Computed values

r²SCAN predicts that Au2AgIn in P4/mmm, No. 123 has a cell volume (Z = 1) of 75.28 Å³. GFN1-xTB (tight binding) predicts that InGa3Al2As6 in Pmm2, No. 25 has a cell volume (Z = 1) of 280.5 Å³. PBEsol predicts that HfTi3O8 in P-4m2 has a cell volume of 143.4 Å³, a number of formula units Z of 1 and a volume per atom of 11.95 Å³. BEEF-vdW predicts that HfMo3Se2Te6 in P3m1, No. 156 has a cell volume of 320.8 Å³ and a number of formula units Z of 1. r2SCAN+rVV10 predicts that KRh4Ga5 in P4/nmm, No. 129 has a cell volume (Z = 2) of 383.2 Å³ and a volume per atom of 19.16 Å³. r²SCAN predicts that La3Ni8Zn in R3m, No. 160 has a cell volume (hexagonal axes, 36 atoms) of 549.0 Å³. r²SCAN predicts that GaAlAs2 in Pmn21, No. 31 has a cell volume of 182.6 Å³ and a number of formula units Z of 2. SCAN+rVV10 gives Cs2AcLaSe4 in P2/m, No. 10 a cell volume (Z = 1) of 295.8 Å³ and a volume per atom of 36.97 Å³. r²SCAN predicts that Ti3Zn in Pm-3m, No. 221 has a cell volume of 64.52 Å³, a number of formula units Z of 1 and a volume per atom of 16.13 Å³. MS0 predicts that Pt5Au in P4/mmm has a cell volume of 90.23 Å³ and a number of atoms in the cell of 6. HSE06 gives Fe2Sb3 in R-3c, No. 167 (remark: doubtful) a cell volume (hexagonal axes, 30 atoms) of 666.0 Å³ and a volume per atom of 22.20 Å³. HSEsol+SOC gives TiRh2Zn in Fm-3m a cell volume of 214.4 Å³ and a number of atoms in the cell of 16. PBEsol predicts that Ti in P6/mmm, No. 191 has a cell volume of 49.41 Å³, a number of atoms in the cell of 3 and a volume per atom of 16.47 Å³. PBEsol gives Nb2Ga3Pd3 in C222, No. 21 a cell volume (16 atoms) of 245.2 Å³. r²SCAN predicts that Rh2CuIn in Fm-3m, No. 225 has a cell volume of 234.6 Å³ and a number of atoms in the cell of 16. PBEsol gives InB2P2As in I-4m2, No. 119 a cell volume (Z = 2) of 193.6 Å³ and a volume per atom of 16.13 Å³. r2SCAN+D4 gives W2Sb2O11 in R32, No. 155 a cell volume (hexagonal axes) of 654.3 Å³ and a number of atoms in the cell of 45. r²SCAN gives MgHg4SSe4 in R3m, No. 160 a cell volume (hexagonal axes) of 847.3 Å³ and a number of atoms in the cell of 30. PET-OMat-S (machine-learned potential) gives HfZrTi2Si4 in Pmmm a cell volume of 131.3 Å³ and a number of formula units Z of 1. r2SCAN+rVV10 gives LaAsSe in Pnma, No. 62 a cell volume of 305.5 Å³ and a number of formula units Z of 4. r²SCAN predicts that Nb3Ru5B2 in P4/mbm, No. 127 has a cell volume (20 atoms) of 265.4 Å³. SevenNet-0 (machine-learned potential) predicts that NaNbF6 in Fm-3m has a cell volume of 618.2 Å³ and a number of atoms in the cell of 32. r2SCAN+rVV10 predicts that NdTh2Sb3Te in Cc, No. 9 has a cell volume (Z = 4) of 844.8 Å³. r²SCAN predicts that La2Sc3O7 in C2/m, No. 12 has a cell volume of 309.8 Å³ and a number of atoms in the cell of 24.